Q: What does r²SCAN + spin-orbit coupling give for SrFePdAl5 in Imm2?
A: The orbital magnetic moment of palladium with spins along the a axis is 0.002 Bohr magnetons and the orbital magnetic moment of palladium with spins along c is 0.002 Bohr magnetons.

Task: estimate the r²SCAN + spin-orbit coupling result for CrBr2F2 in Cmmm.
Answer: orbital magnetic moment of chromium with spins along c 0.003 Bohr magnetons and orbital magnetic moment of bromine with spins along c 0.005 Bohr magnetons

Task: estimate the r²SCAN + spin-orbit coupling result for Sc3FeGa3Sn2 in P-62m.
Answer: orbital magnetic moment of scandium with spins along the a axis -0.001 Bohr magnetons

Q: What does r²SCAN + spin-orbit coupling give for ZrCoAu in Cmcm?
A: The orbital magnetic moment of cobalt with spins along c is 0.052 Bohr magnetons, the orbital magnetic moment of zirconium with spins along the b axis is -0.002 Bohr magnetons and the orbital magnetic moment of cobalt with spins along the b axis is 0.052 Bohr magnetons.

Task: estimate the r²SCAN + spin-orbit coupling result for CuMnTeS in R3m.
Answer: orbital magnetic moment of copper with spins along the b axis 0.005 Bohr magnetons

Q: What does r²SCAN + spin-orbit coupling give for Ni4CoFeS8 in F-43m?
A: The orbital magnetic moment of nickel with spins along the a axis is 0.041 Bohr magnetons, the orbital magnetic moment of cobalt with spins along the a axis is 0.080 Bohr magnetons and the orbital magnetic moment of iron with spins along the a axis is 0.039 Bohr magnetons.

Task: estimate the r²SCAN + spin-orbit coupling result for Mg2CrO4 in C2/c.
Answer: orbital magnetic moment of chromium with spins along the b axis -0.047 Bohr magnetons

Q: What does r²SCAN + spin-orbit coupling give for Ca2CuIrO6 in C2/m?
A: The orbital magnetic moment of copper with spins along [0.72 0.04 1] is 0.063 Bohr magnetons, the orbital magnetic moment of iridium with spins along [0.72 0.04 1] is -0.037 Bohr magnetons, the orbital magnetic moment of copper with spins along [−0.02 1 −0.03] is 0.022 Bohr magnetons and the orbital magnetic moment of iridium with spins along [−0.02 1 −0.03] is -0.034 Bohr magnetons.

Q: What does r²SCAN + spin-orbit coupling give for NiPd2Cu in R-3m?
A: The orbital magnetic moment of nickel with spins along c is 0.064 Bohr magnetons, the orbital magnetic moment of palladium with spins along c is 0.010 Bohr magnetons, the orbital magnetic moment of copper with spins along c is 0.004 Bohr magnetons, the orbital magnetic moment of nickel with spins along the a axis is 0.065 Bohr magnetons and the orbital magnetic moment of copper with spins along the a axis is 0.000 Bohr magnetons.

Task: estimate the r²SCAN + spin-orbit coupling result for MgCoSb in P4/nmm.
Answer: orbital magnetic moment of cobalt with spins along c 0.058 Bohr magnetons

Task: estimate the r²SCAN + spin-orbit coupling result for Fr2RbGdCl6 in Fm-3m.
Answer: orbital magnetic moment of gadolinium with spins along the a axis 0.013 Bohr magnetons

Task: estimate the r²SCAN + spin-orbit coupling result for VMnNi14 in P4/mmm.
Answer: orbital magnetic moment of vanadium with spins along c -0.017 Bohr magnetons and orbital magnetic moment of vanadium with spins along the a axis -0.011 Bohr magnetons

Task: estimate the r²SCAN + spin-orbit coupling result for Pd2Pt3Ag in P-3m1.
Answer: orbital magnetic moment of silver with spins along c 0.000 Bohr magnetons and orbital magnetic moment of silver with spins along the a axis -0.003 Bohr magnetons

Q: What does r²SCAN + spin-orbit coupling give for CoAgZn6 in Pmm2?
A: The orbital magnetic moment of cobalt with spins along the b axis is 0.082 Bohr magnetons and the orbital magnetic moment of cobalt with spins along c is 0.085 Bohr magnetons.

Q: What does r²SCAN + spin-orbit coupling give for CoCrS3 in P2_1/m?
A: The orbital magnetic moment of cobalt with spins along the b axis is 0.005 Bohr magnetons.

Task: estimate the r²SCAN + spin-orbit coupling result for MoMnAlC in P-3m1.
Answer: orbital magnetic moment of molybdenum with spins along c -0.001 Bohr magnetons and orbital magnetic moment of molybdenum with spins along the a axis 0.002 Bohr magnetons

Task: estimate the r²SCAN + spin-orbit coupling result for Mn2CoAl in F-43m.
Answer: orbital magnetic moment of cobalt with spins along the a axis 0.044 Bohr magnetons and orbital magnetic moment of aluminum with spins along the a axis -0.002 Bohr magnetons

Q: What does r²SCAN + spin-orbit coupling give for TaMnCoRu in F-43m?
A: The orbital magnetic moment of tantalum with spins along the a axis is 0.005 Bohr magnetons, the orbital magnetic moment of manganese with spins along the a axis is 0.016 Bohr magnetons, the orbital magnetic moment of cobalt with spins along the a axis is 0.056 Bohr magnetons and the orbital magnetic moment of ruthenium with spins along the a axis is -0.004 Bohr magnetons.

Task: estimate the r²SCAN + spin-orbit coupling result for NiPd5Cu4 in P4/mmm.
Answer: orbital magnetic moment of nickel with spins along c 0.090 Bohr magnetons and orbital magnetic moment of nickel with spins along the a axis 0.080 Bohr magnetons

Q: What does r²SCAN + spin-orbit coupling give for TiFeSn in Pnma?
A: The orbital magnetic moment of titanium with spins along the b axis is -0.010 Bohr magnetons.

Task: estimate the r²SCAN + spin-orbit coupling result for KFeAuI5 in C2/c.
Answer: orbital magnetic moment of iron with spins along [0.82 0 1] 0.119 Bohr magnetons

Task: estimate the r²SCAN + spin-orbit coupling result for Ti3VGa2 in Cmmm.
Answer: orbital magnetic moment of vanadium with spins along the a axis -0.018 Bohr magnetons and orbital magnetic moment of vanadium with spins along the b axis -0.019 Bohr magnetons

Task: estimate the r²SCAN + spin-orbit coupling result for tetragonal cobalt(II) selenide in P4/nmm.
Answer: Co orbital magnetic moment (spin quantization axis along [1 −1 0]) 0.091 Bohr magnetons and orbital magnetic moment of cobalt with spins along c 0.075 Bohr magnetons

Task: estimate the r²SCAN + spin-orbit coupling result for TiVCo2 in P4/mmm.
Answer: orbital magnetic moment of titanium with spins along c -0.010 Bohr magnetons, orbital magnetic moment of cobalt with spins along c 0.040 Bohr magnetons, orbital magnetic moment of vanadium with spins along the a axis -0.001 Bohr magnetons and orbital magnetic moment of cobalt with spins along the a axis 0.040 Bohr magnetons